Q: What does r2SCAN+U give for MgCo2(PO4)2F2 (P-1)?
A: The bulk elastic modulus is 96 GPa.

Task: estimate the MACE-MPA-0 (machine-learned potential) result for Hg2Cd3S4Se (I-4m2).
Answer: bulk elastic modulus 47 GPa